Simulation summary

| crystal | symmetry | case | functional | result |
|---|---|---|---|---|
| Fe1 Pt1 Rh1 Ta1 | Pmmm | - | r²SCAN | computed band gap with spin-orbit coupling 0.00 eV |
| (Ag0.625Cu0.375)2CdSiS4 | Pmn21 | chemically disordered alloy | HSE | computed band gap with spin-orbit coupling 2.21 eV; computed gap bowing 0.15 eV |
| Sr2SnBi2 | Immm | - | HSE | computed band gap with spin-orbit coupling 0.00 eV |